1. ZnGaAlO4 [Imma, orthorhombic], N_{O}, Wyck. 8i, x/a = 0.23, y/b = 0.25, z/c = 0.02: DD-RSH-CAM (remark: further charges may be stable) triple donor level (3+/2+) above Ev 1.63 eV, triple donor level (3+/2+) below Ec 5.15 eV, transition level (2+/0) above Ev 2.37 eV, transition level (2+/0) below Ec 4.41 eV, acceptor level (0/-) above Ev 3.24 eV, acceptor level (0/-) below Ec 3.54 eV
2. příbramite (CuSbSe2) [Pnma, orthorhombic], Se_{i}: hybrid DFT (HSE06) donor level (+/0) above Ev 0.22 eV, donor level (+/0) below Ec 0.99 eV, transition level (0/2-) above Ev 1.03 eV, transition level (0/2-) below Ec 0.18 eV
3. 4H-SiC [P63mc], B on C's site next to Si on C's site: DFT (r2SCAN) (remark: at or just beyond a band edge in HSE06) double donor level (2+/+) above Ev -0.34 eV
4. LaInGeS4 [P21, monoclinic], Fe_{Ge}: r2SCAN+rVV10 with HSE06 band edges donor level (+/0) above Ev 0.32 eV, donor level (+/0) below Ec 1.85 eV, acceptor level (0/-) above Ev 0.42 eV, acceptor level (0/-) below Ec 1.75 eV, double acceptor level (-/2-) above Ev 1.55 eV, double acceptor level (-/2-) below Ec 0.62 eV
5. UO3 [Pm-3m], Ta on U's site: hybrid DFT (HSE06) (remark: The perfect crystal gains by a distortion that a defect or a carrier set off in another calculation, so it is probably unstable at 0 K, and these numbers are for the undistorted form) acceptor level (0/-) above Ev 2.13 eV, acceptor level (0/-) below Ec 1.11 eV
6. ordered Ba0.5Ca0.5Ga2O4 [Imm2, orthorhombic], Ho_{Ca}: r2SCAN with HSE06 band edges (remark: 4f levels left out) donor level (+/0) above Ev 4.89 eV, donor level (+/0) below Ec 0.04 eV
7. stibioclaudetite (SbAsO3), Te_{Sb}: r2SCAN+rVV10 with HSE06 band edges transition level (+/-) above Ev 2.92 eV, transition level (+/-) below Ec 1.58 eV, transition level (-/3-) above Ev 3.44 eV, transition level (-/3-) below Ec 1.06 eV
8. AgGaTe2 [I-42d], F on Te's site: r2SCAN+rVV10 with HSE06 band edges transition level (+/-) above Ev 0.60 eV, transition level (+/-) below Ec 0.65 eV
9. ordered Ga0.25Al0.75As [P-43m, cubic], H_{i}: hybrid DFT (HSE06) transition level (+/-) above Ev 1.08 eV, transition level (+/-) below Ec 0.82 eV
10. wurtz-stannite Cu2MgSiSe4, Si_{Mg}: r2SCAN with HSE06 band edges double donor level (2+/+) above Ev 0.61 eV, double donor level (2+/+) below Ec 1.49 eV, donor level (+/0) above Ev 0.80 eV, donor level (+/0) below Ec 1.30 eV, acceptor level (0/-) above Ev 1.83 eV, acceptor level (0/-) below Ec 0.27 eV
11. monoclinic ZrO2, C_{O}–Ca_{Zr}: hybrid DFT (HSE06) (remark: the host may rearrange around C_O–Ca_Zr(+2)) transition level (4+/2+) above Ev 2.82 eV, transition level (4+/2+) below Ec 2.39 eV
12. LiNbO3-type LiTaO3, W_{Li}: DD-RSH-CAM transition level (5+/4+) above Ev 3.63 eV, transition level (5+/4+) below Ec 3.06 eV, transition level (4+/3+) above Ev 3.81 eV, transition level (4+/3+) below Ec 2.87 eV, triple donor level (3+/2+) above Ev 4.29 eV, triple donor level (3+/2+) below Ec 2.39 eV
13. CaBi6V4O20 [P-1], Sn on Bi's site, site 2i at 0.2 0.71 0.67: r2SCAN with HSE06 band edges transition level (+/-) above Ev 2.21 eV, transition level (+/-) below Ec 1.77 eV
14. wurtsalt ZnZrN2, V_{N}, crystallographic site 1c: x/a = 2/3, y/b = 1/3, z/c = 0.19: r2SCAN with HSE06 band edges (remark: further charges may be stable) triple donor level (3+/2+) above Ev 0.75 eV, triple donor level (3+/2+) below Ec 2.46 eV, double donor level (2+/+) above Ev 0.87 eV, double donor level (2+/+) below Ec 2.34 eV, donor level (+/0) above Ev 2.48 eV, donor level (+/0) below Ec 0.72 eV
15. cubic Y2O3, Ge_{Y}–O_{i}: DFT (r2SCAN) (remark: Ge_Y–O_i(-1) is lower with its parts further apart) transition level (+/-) above Ev 1.31 eV, transition level (-/3-) above Ev 3.19 eV
16. Cu3TaTe4 [P-43m, cubic], Ta_{Cu}: DD-RSH-CAM donor level (+/0) above Ev 0.74 eV, donor level (+/0) below Ec 1.12 eV, acceptor level (0/-) above Ev 1.57 eV, acceptor level (0/-) below Ec 0.29 eV
17. Si2ON2 [Cmc21, orthorhombic], H_{N}: DD-RSH-CAM transition level (2+/0) above Ev 3.07 eV, transition level (2+/0) below Ec 5.06 eV, transition level (0/2-) above Ev 6.14 eV, transition level (0/2-) below Ec 1.99 eV
18. AlN, Sc_{Al}–V_{N}: PBE0 triple donor level (3+/2+) above Ev 0.94 eV, double donor level (2+/+) above Ev 1.38 eV, donor level (+/0) above Ev 4.00 eV, acceptor level (0/-) above Ev 4.61 eV, double acceptor level (-/2-) above Ev 5.50 eV
19. Hg4BeSe5 [I-4, tetragonal], F_{Se}, Wyckoff position 8g (0.08, 0.82, 0.79): hybrid DFT (HSE06) donor level (+/0) above Ev 0.62 eV, donor level (+/0) below Ec 0.00 eV
20. zinc-blende InAs [F-43m], Pb on In's site: DD-RSH-CAM donor level (+/0) above Ev 0.47 eV, donor level (+/0) below Ec 0.00 eV
21. Li8Ta2O9 [P-1, triclinic], O_{i}: r2SCAN with HSE06 band edges double donor level (2+/+) above Ev 0.75 eV, double donor level (2+/+) below Ec 4.82 eV, donor level (+/0) above Ev 1.45 eV, donor level (+/0) below Ec 4.12 eV, acceptor level (0/-) above Ev 1.57 eV, acceptor level (0/-) below Ec 3.99 eV
22. LaGeBO5 stillwellite [P31, trigonal], Al_{Ge}: r2SCAN with HSE06 band edges acceptor level (0/-) above Ev 1.20 eV, acceptor level (0/-) below Ec 4.89 eV
23. cuspidine (Ca4Si2O7F2), N_{O}, Wyck. 4e, frac. coords [0.44, 0.23, 0.62]: DD-RSH-CAM acceptor level (0/-) above Ev 4.36 eV, acceptor level (0/-) below Ec 4.55 eV
24. Mg2AsN3 [Cmc21], Mo on As's site: hybrid DFT (HSE06) donor level (+/0) above Ev 2.20 eV, donor level (+/0) below Ec 1.91 eV, acceptor level (0/-) above Ev 3.79 eV, acceptor level (0/-) below Ec 0.31 eV
25. β-SrAl2O4 [P63, hexagonal], Si_{Al}, on the 6c site with fractional coordinates (0.02, 0.34, 0.7): r2SCAN with HSE06 band edges transition level (+/-) above Ev 5.60 eV
26. Na3SmBr6 [R-3, rhombohedral], V_{Br}: r2SCAN+rVV10 with HSE06 band edges (remark: 4f levels left out) donor level (+/0) above Ev 4.33 eV, donor level (+/0) below Ec 1.26 eV, acceptor level (0/-) above Ev 5.12 eV, acceptor level (0/-) below Ec 0.47 eV
27. ordered Ga0.125Al0.875N [Cm, monoclinic], V_{Al}, 4b position, fractional coordinates 0.33, 0.25, 0.17: r2SCAN with HSE06 band edges (remark: further charges may be stable) triple acceptor level (2-/3-) above Ev 3.21 eV, triple acceptor level (2-/3-) below Ec 2.02 eV
28. BaAgSF [P4/nmm, tetragonal], H_{i}: r2SCAN with HSE06 band edges (remark: further charges may be stable) transition level (+/-) above Ev 1.69 eV, transition level (+/-) below Ec 0.83 eV
29. Ag2ZnSiTe4 [I-4, tetragonal], V_{Ag}, at (0, 0, 0), Wyckoff 2a: hybrid DFT (HSE06) acceptor level (0/-) above Ev 0.04 eV, acceptor level (0/-) below Ec 1.51 eV
30. olivine-type Mg2GeS4, Ge_{S}, Wyckoff position 8d at (0.17, 0.52, 0.25): r2SCAN with HSE06 band edges acceptor level (0/-) above Ev 2.55 eV, acceptor level (0/-) below Ec 0.94 eV, double acceptor level (-/2-) above Ev 3.30 eV, double acceptor level (-/2-) below Ec 0.19 eV
31. Bi2P4O13 [C2/c, monoclinic], V_{O}, Wyckoff position 8f (0.11, 0.49, 0.39): r2SCAN with HSE06 band edges transition level (2+/0) above Ev 3.00 eV, transition level (2+/0) below Ec 3.33 eV, acceptor level (0/-) above Ev 4.94 eV, acceptor level (0/-) below Ec 1.39 eV, double acceptor level (-/2-) above Ev 6.07 eV, double acceptor level (-/2-) below Ec 0.26 eV
32. Sb2S3 [C2/m, monoclinic], V_{S}, Wyck. 4i, x/a = 0.43, y/b = 0, z/c = 0.15: r2SCAN+rVV10 with HSE06 band edges (remark: further charges may be stable) double donor level (2+/+) above Ev 1.16 eV, double donor level (2+/+) below Ec 0.61 eV, donor level (+/0) above Ev 1.17 eV, donor level (+/0) below Ec 0.60 eV, transition level (0/2-) above Ev 1.23 eV, transition level (0/2-) below Ec 0.54 eV